Calculated properties

Task: estimate the PBEsol result for Ni2In2Ge (nickel indium germanide) (space group P-3m1).
Answer: bulk resistivity × MFP, basal plane 12.70 10⁻¹⁶ Ω m², ρ_0 × λ (∥ c) 30.50 10⁻¹⁶ Ω m², Poisson's ratio ν_H in the Hill approximation 0.326, polycrystalline longitudinal sound velocity 4.542 km/s, transverse sound velocity v_t of the polycrystalline aggregate 2.309 km/s and Debye temperature derived from elastic moduli 305.3 K